BaCu2O4 [Pnma] by DD-RSH-CAM -> theoretical band gap by DD-RSH-CAM 4.89 eV